formula; symmetry; functional; result
Ni2RaF6; P-31m, No. 162; r2SCAN+U; "cell volume (9 atoms) 142.3 Å³; volume per atom 15.81 Å³"
Ti2HfTe6; P-31m, No. 162; HSE06+D3(BJ); "cell volume 231.8 Å³; number of atoms in the cell 9"
Ba9Te2Se; C2/m; DFT-HSE06; "cell volume V 1378 Å³; number of atoms in the cell 24"
Au5Tl; Cmmm; DFT (LDA); unit-cell volume (12 atoms) 212.1 Å³
In2PdMg5; I4/mmm, No. 139; DFT-PBEsol; "cell volume 318.8 Å³; number of formula units Z 2; volume per atom 19.92 Å³"
SnMnAg2S4; I-4, No. 82; DFT-r2SCAN; "cell volume 377.6 Å³; number of formula units Z 2; volume per atom 23.60 Å³"
MgZn2-type Re2Zr; -; PET-MAD-S 1.6 (machine-learned potential); "unit cell volume 210.1 Å³; number of formula units Z 4; volume per atom 17.51 Å³"
rock-salt NbC; Fm-3m; DFT-PBE; "conventional cell volume 90.09 Å³; number of formula units Z 4"
ReSiO4; C2/m, No. 12; DFT-HSE06; "cell volume 222.7 Å³; number of atoms in the cell 24"
CsAsF6; F-43m; DFT-r2SCAN; "cell volume 741.4 Å³; number of formula units Z 4"
AlGa3; Pm-3m; DFT-r2SCAN; "volume of the conventional unit cell 68.33 Å³; number of formula units Z 1"
CdNa; Pmmn, No. 59; PW91; cell volume V (4 atoms) 101.7 Å³
NiIrGe2; Pmc21, No. 26; DFT (LDA); "cell volume (Z = 2) 111.6 Å³; volume per atom 13.95 Å³"
MgPb2SnTe4; P2/m; DFT-r2SCAN; "unit-cell volume 257.0 Å³; number of formula units Z 1"
CdZn5GeO8; Immm, No. 71; rSCAN; "unit cell volume 323.3 Å³; number of atoms in the cell 30"
RbNaH2; P4/mmm; DFT-r2SCAN; unit cell volume (4 atoms) 85.74 Å³
Ir2SOCl2; Pm; r2SCAN+D3(BJ); "unit cell volume 104.4 Å³; number of atoms in the cell 6"
SrSeO3; P21/m; PET-MAD-S 1.6 (machine-learned potential); "volume of the conventional unit cell (Z = 2) 153.2 Å³; volume per atom 15.32 Å³"
Sm3BiN; Pm-3m; DFT-PBEsol; unit-cell volume (Z = 1) 116.9 Å³
half-Heusler TiNiGe; F-43m; MACE-MPA-0+D3(BJ) (machine-learned potential); "unit cell volume 175.2 Å³; number of atoms in the cell 12; volume per atom 14.60 Å³"
Zr3Ag; I4/mmm, No. 139; DFT-HSE06; cell volume (8 atoms) 171.1 Å³
WNb6TaC4; P3m1, No. 156; PET-OMat-S (machine-learned potential); "unit-cell volume 168.4 Å³; number of formula units Z 1"
BaCa2Te3; P-3m1, No. 164; DFT-r2SCAN; unit cell volume (6 atoms) 217.0 Å³
rock-salt KBr; -; PBE+D4; "conventional cell volume 289.0 Å³; number of formula units Z 4; volume per atom 36.12 Å³"
GeSi10C; P3m1; DFT-PBEsol; unit cell volume (12 atoms) 223.3 Å³
Ti2ZrO6; P1, No. 1; r2SCAN+rVV10; "cell volume V (36 atoms) 388.1 Å³; volume per atom 10.78 Å³"
Al5As2Sb3; R-3m, No. 166; MACE-MPA-0 (machine-learned potential); "unit cell volume (hexagonal axes, 30 atoms) 643.3 Å³; volume per atom 21.44 Å³"
1T'-MoTe2; -; PBE+D3(BJ); cell volume V (Z = 4) 290.9 Å³
HgZnSTe; P3m1, No. 156; PET-OMat-S (machine-learned potential); "cell volume 112.8 Å³; number of formula units Z 1; volume per atom 28.19 Å³"
ZrHfGe2O8; C2/m, No. 12; MACE-MPA-0 (machine-learned potential); "cell volume 272.9 Å³; number of formula units Z 2"
Ni3Sb2Se2; P-3m1, No. 164; DFT-r2SCAN; "unit cell volume 251.9 Å³; number of formula units Z 2"
BaY2O2; I4/mmm; MACE-MPA-0 (machine-learned potential); "unit-cell volume 300.0 Å³; number of atoms in the cell 10; volume per atom 30.00 Å³"